formula & symmetry & functional & longitudinal speed of sound in a polycrystal [km/s] & transverse speed of sound in a polycrystal [km/s] & elastic Debye temperature [K] \\
\hline
Cu$_6$SnMoS$_8$ & F-43m, no. 216 & MACE-MPA-0 (machine-learned potential) & 4.310 & 2.143 & 263.4 \\
ordered KBa$_{0.5}$Sr$_{0.5}$I$_3$ & C2/m, no. 12 & DFT-PBEsol & 2.237 & 1.123 & 106.1 \\
BeCu$_2$BrCl$_3$ & Cm, no. 8 & DFT-PBEsol & 3.671 & 1.903 & 232.6 \\
Si$_3$CO$_8$ & C2, no. 5 & DFT (r2SCAN) & 6.409 & 4.500 & 643.2 \\
MnNb & Pm-3m, no. 221 & PET-OMAD-S (machine-learned potential) & 5.944 & 2.869 & 400.0 \\